Calculated properties

compound	symmetry	functional	result
AuIr2Ti	No. 123	r²SCAN+SOC	unit cell volume (4 atoms) 59.69 Å³
BiSnBr	No. 156	PBE+D3(BJ)	unit cell volume 99.75 Å³; number of atoms in the cell 3
rhombohedral MoLu6O12	No. 148	DFT (PBEsol)	unit cell volume (hexagonal axes, 57 atoms) 716.8 Å³
Ag3AsS4	No. 31	r2SCAN meta-GGA	unit cell volume (Z = 2) 361.3 Å³
RbH2PO4·H2O	No. 14	r2SCAN meta-GGA	unit cell volume (44 atoms) 508.6 Å³
Fe2Ca2N3	No. 12	r2SCAN meta-GGA	unit cell volume 184.9 Å³; number of atoms in the cell 14
chalcopyrite ZnGeAs2	-	HSE06+D3	unit cell volume 349.3 Å³; number of atoms in the cell 16
Nb2Ti3Cu4	P-3m1	SevenNet-l3i5 (machine-learned potential)	unit cell volume (Z = 1) 135.4 Å³
CuAu-I AlGaAs2	-	optB86b-vdW	unit cell volume 92.52 Å³; number of formula units Z 1
Cu4Ac3Si4	No. 59	r2SCAN meta-GGA	unit cell volume 461.6 Å³; number of atoms in the cell 22
AlNiIrTa	No. 160	DFT (PBEsol)	unit cell volume (hexagonal axes) 170.1 Å³; number of atoms in the cell 12; volume per atom 14.18 Å³
Ni3ZrSr2Sb4	No. 115	HSE06 hybrid DFT	unit cell volume 223.7 Å³; number of atoms in the cell 10; volume per atom 22.37 Å³
PtTaSe4	No. 15	PBE+D3(BJ)	unit cell volume 511.9 Å³; number of atoms in the cell 24
Ga6Re5WSi6	No. 25	r2SCAN meta-GGA	unit cell volume (Z = 1) 246.8 Å³
In4PAsSb2	No. 5	SevenNet-0 (machine-learned potential)	unit cell volume (16 atoms) 513.2 Å³; volume per atom 32.07 Å³
B4NP2As	No. 8	r2SCAN meta-GGA	unit cell volume 169.2 Å³; number of formula units Z 2; volume per atom 10.57 Å³
Mn2Ba3S6	No. 139	r2SCAN meta-GGA	unit cell volume 562.7 Å³; number of atoms in the cell 22
HgSe	No. 217	PET-MAD-S 1.6 (machine-learned potential)	unit cell volume (Z = 8) 604.8 Å³
Cu3PO4	No. 215	DFT (PBEsol)	unit cell volume 88.08 Å³; number of formula units Z 1
Ag2CaI4	C2/m	r2SCAN meta-GGA	unit cell volume (14 atoms) 528.9 Å³
zinc-blende SiGe	-	DFT (PBE)	unit cell volume 176.8 Å³; number of atoms in the cell 8; volume per atom 22.10 Å³
Li2HgSiTe4	I-42m	PET-OMat-S (machine-learned potential)	unit cell volume 499.9 Å³; number of atoms in the cell 16; volume per atom 31.24 Å³
Pb2CdSnTe4	Imm2	PET-MAD-S 1.6 (machine-learned potential)	unit cell volume (32 atoms) 1049 Å³; volume per atom 32.79 Å³
iridarsenite (IrAs2)	-	r²SCAN+rVV10	unit cell volume (Z = 4) 209.8 Å³; volume per atom 17.48 Å³